Calculated properties

Compound & Symmetry & Method & Conventional cell volume [Å³] & Number of atoms in the cell \\
\hline
HfTeHBr & Cm & optB88-vdW & 170.5 & 8 \\